DFT results

crystal & symmetry & method & result \\
\hline
Au$_{13}$Cu$_{2}$ & P-1, #2 & r²SCAN & unit cell volume 252.4 Å³; number of atoms in the cell 15; volume per atom 16.83 Å³ \\
ordered Ga$_{0.6}$Al$_{0.4}$P$_{0.4}$Sb$_{0.6}$ & I-4m2, #119 & r²SCAN & unit cell volume 506.6 Å³; number of atoms in the cell 20 \\
Ni$_{2}$PdHfGe$_{2}$ & P4mm, #99 & SevenNet-l3i5 (machine-learned potential) & cell volume (Z = 1) 89.30 Å³ \\
In$_{4}$Ag$_{4}$Se$_{7}$S & R3m, #160 & SevenNet-l3i5 (machine-learned potential) & unit-cell volume (hexagonal axes) 1096 Å³; number of formula units Z 3 \\
zinc-blende GaAs & F-43m & SCAN & volume of the unit cell (Z = 4) 181.8 Å³ \\
Cu$_{3}$Pt$_{2}$ & P4$_{2}$/m, #84 & PET-OMAD-S (machine-learned potential) & unit cell volume (Z = 2) 128.7 Å³; volume per atom 12.87 Å³ \\
Tl2Cu2Cl3Br3 & Cm & DFT-LDA & cell volume 449.5 Å³; number of formula units Z 2 \\
BiIn$_{6}$Sb$_{2}$Te$_{2}$Se & C2/m, #12 & GGA-PBEsol & cell volume (Z = 2) 668.1 Å³ \\
CrSbO$_{3}$ & R3m, #160 & r2SCAN+U & volume of the conventional unit cell (hexagonal axes, Z = 3) 187.8 Å³ \\
demicheleite-(I) (BiSI) & Pnma & revTPSS & volume of the unit cell (Z = 4) 372.2 Å³; volume per atom 31.02 Å³ \\
CoIr2Al3 & P-3m1 & GGA-PBEsol & conventional cell volume (Z = 1) 76.70 Å³ \\
KH$_{2}$N & Cm, #8 & HISS+SOC & unit cell volume (8 atoms) 110.8 Å³ \\
Rh2MoIn & P4/mmm & r²SCAN & cell volume V (4 atoms) 61.88 Å³ \\
NbO$_{2}$ & P2/c, #13 & r²SCAN & conventional cell volume 139.4 Å³; number of atoms in the cell 12; volume per atom 11.62 Å³ \\
PdSrSb$_{3}$ & I4mm, #107 & GGA-PBEsol & unit cell volume 265.7 Å³; number of formula units Z 2; volume per atom 26.57 Å³ \\
GaRh$_{5}$La$_{2}$B$_{2}$ & P4/mbm, #127 & r²SCAN & volume of the conventional unit cell 304.2 Å³; number of formula units Z 2 \\
Mg$_{3}$LiNaS$_{4}$ & P3m1, #156 & r2SCAN+rVV10 & unit cell volume (9 atoms) 186.6 Å³ \\
ZrTaP & P-62m & GGA-PBEsol & unit cell volume (Z = 3) 148.6 Å³ \\
Ga$_{2}$GeO$_{5}$ & C2/m, #12 & HSEsol & conventional cell volume 362.9 Å³; number of atoms in the cell 32 \\
La2MoO6 & I41/acd & r2SCAN+rVV10 & unit cell volume 1066 Å³; number of formula units Z 8 \\
AgTi$_{2}$C & P6$_{3}$/mmc, #194 & r²SCAN & cell volume (Z = 2) 112.9 Å³ \\
TiW$_{3}$Nb$_{2}$C$_{6}$ & P4mm, #99 & r²SCAN & unit-cell volume 127.6 Å³; number of formula units Z 1 \\
ilmenite-type TaLiO$_{3}$ & - & revPBE & cell volume V (hexagonal axes, Z = 6) 357.5 Å³ \\
CuAgIn2S4 & I-4 & GAM & cell volume 392.0 Å³; number of atoms in the cell 16; volume per atom 24.50 Å³ \\
Ti2TaC2 & C2/m & GGA-PBE & conventional cell volume (20 atoms) 248.4 Å³; volume per atom 12.42 Å³ \\
NbSi$_{7}$C$_{8}$ & P3m1, #156 & GFN1-xTB (tight binding) & volume of the unit cell (16 atoms) 185.6 Å³ \\
MgSc3C & Cmmm & GGA-PBEsol & unit cell volume 385.3 Å³; number of atoms in the cell 20 \\
Ti$_{2}$V$_{2}$Er$_{2}$Si$_{5}$ & Ibam, #72 & GGA-PBE & unit-cell volume (44 atoms) 735.2 Å³; volume per atom 16.71 Å³ \\
Y$_{3}$Ba$_{7}$O$_{2}$ & Cmmm, #65 & MACE-MPA-0 (machine-learned potential) & cell volume (Z = 2) 920.5 Å³; volume per atom 38.35 Å³ \\
PbFCl-type LaSF & - & GGA-PBEsol & volume of the unit cell (6 atoms) 110.4 Å³ \\
TaReAs$_{3}$ & Cm, #8 & SevenNet-l3i5 (machine-learned potential) & unit-cell volume (Z = 4) 360.0 Å³ \\
Ag$_{2}$LiSi & Fm-3m, #225 & SCAN & volume of the conventional unit cell (16 atoms) 236.3 Å³ \\